Simulation summary

As measured, LiMnO2 (Pmmn) has a density of 4.2 g/cm³ (orthorhombic). According to r²SCAN+U, orthorhombic LiMnO$_{2}$ has a density of 4.23 g/cm³ and an energy above competing phases of 10 meV/atom. Experiment gives Co (P63/mmc) a density of 8.85 g/cm³ (ε, hexagonal) and a cohesive energy of 424.7 kJ/mol (enthalpy of atomisation). At the DFT (r2SCAN) level, hcp Co shows a density of 9.21 g/cm³, a cohesive energy of 4.70 eV/atom and a states at Fermi level of 0.786 per eV per atom. At the DFT (r2SCAN) level, CuAu-I-type MnPd shows a density of 9.12 g/cm³, an energy above competing phases of -82 meV/atom, a cohesive energy of 4.21 eV/atom and a states at Fermi level of 0.11 per eV per atom. At the r²SCAN+rVV10 level, RbK2Bi (P63/mmc) shows a density of 3.32 g/cm³, an energy above competing phases of 45 meV/atom and a cohesive energy of 1.78 eV/atom. At the r²SCAN+rVV10 level, WTeBr$_{4}$ (I4) shows a density of 5.32 g/cm³, an energy above competing phases of 75 meV/atom and a cohesive energy of 3.19 eV/atom. According to DFT-PBE, Eu$_{2}$(BO$_{3}$)Cl (P-3m1) has a density of 5.47 g/cm³, an energy above competing phases of 28 meV/atom, a cohesive energy of 5.71 eV/atom and a states at Fermi level of 0.08 per eV per atom. According to DFT (r2SCAN), LiSrTl2 (Fm-3m) has a density of 7.55 g/cm³, an energy above competing phases of 59 meV/atom, a cohesive energy of 2.23 eV/atom and a states at Fermi level of 0.39 per eV per atom. According to r²SCAN+U+rVV10, Cs$_{2}$MnPdCl$_{6}$ (P4/mmm) has a density of 4.16 g/cm³ and an energy above competing phases of 0 meV/atom. According to DFT (r2SCAN), Li$_{5}$Pt$_{3}$Sb$_{4}$ (P-43m) has a density of 7.75 g/cm³, a cohesive energy of 3.53 eV/atom and a states at Fermi level of 0.42 per eV per atom. At the DFT (r2SCAN) level, Li$_{2}$PdNbO$_{2}$ (P-6m2) shows a density of 5.81 g/cm³, a cohesive energy of 4.98 eV/atom and a states at Fermi level of 0.221 per eV per atom. According to DFT (r2SCAN), LiTi$_{2}$Tc (Fm-3m) has a density of 5.58 g/cm³, a cohesive energy of 4.44 eV/atom and a states at Fermi level of 1.032 per eV per atom. At the r²SCAN+rVV10 level, CsAlSbI$_{7}$ (Cm) shows a density of 4.48 g/cm³, an energy above competing phases of 35 meV/atom and a cohesive energy of 2.57 eV/atom. According to DFT (r2SCAN), Zr2Ni3Si (P63/mmc) has a density of 7.65 g/cm³, an energy above competing phases of 52 meV/atom, a cohesive energy of 5.64 eV/atom and a states at Fermi level of 0.77 per eV per atom. At the DFT (r2SCAN) level, NdNi₂As₂ (Pnma) (spin-paired calculation) shows a density of 7.87 g/cm³ and a states at Fermi level of 0.427 per eV per atom. Measurements on NaN3 (R-3m) find a density of 1.846 g/cm³ (F5_1, trigonal). According to DFT (r2SCAN), rhombohedral NaN$_{3}$ has a density of 1.84 g/cm³ and an energy above competing phases of -34 meV/atom. Experimentally, KSbF6 (cubic, Ia-3) has a density of 3.457 g/cm³. According to DFT (r2SCAN), KSbF$_{6}$ (P4$_{2}$/mcm) has a density of 3.43 g/cm³, an energy above competing phases of -241 meV/atom and a cohesive energy of 3.86 eV/atom. According to r²SCAN+rVV10, InSnSe (R-3m) has a density of 5.48 g/cm³, an energy above competing phases of 85 meV/atom, a cohesive energy of 3.30 eV/atom and a states at Fermi level of 0.07 per eV per atom. At the DFT-PBE level, Rb2NaBiF6 (Fm-3m) shows a density of 4.43 g/cm³, an energy above competing phases of -11 meV/atom and a cohesive energy of 3.85 eV/atom. At the DFT (r2SCAN) level, RbLiCrO$_{4}$ (P6$_{3}$) shows a density of 3.02 g/cm³, an energy above competing phases of -10 meV/atom and a cohesive energy of 4.61 eV/atom. At the DFT-PBE level, LiBe$_{3}$F$_{7}$ (R3) shows a density of 2.45 g/cm³, an energy above competing phases of 114 meV/atom and a cohesive energy of 5.00 eV/atom. According to r²SCAN+rVV10, Cu2GaAlS4 (I-4) has a density of 4.00 g/cm³, an energy above competing phases of 1 meV/atom and a cohesive energy of 4.26 eV/atom. At the r²SCAN+rVV10 level, KAgZnTe$_{2}$ (Cmme) shows a density of 5.39 g/cm³, an energy above competing phases of 14 meV/atom and a cohesive energy of 2.80 eV/atom. According to DFT-PBE, BaAuSb (P6$_{3}$/mmc) has a density of 7.93 g/cm³, an energy above competing phases of -159 meV/atom, a cohesive energy of 3.48 eV/atom and a states at Fermi level of 0.044 per eV per atom. In the lab, Hg2SnSe4 (thiogallate (defect chalcopyrite), I-4) shows a density of 7.03 g/cm³ (directly measured density). At the r²SCAN+rVV10 level, Hg$_{2}$SnSe$_{4}$ (Pc) shows a density of 7.04 g/cm³ and a cohesive energy of 2.57 eV/atom.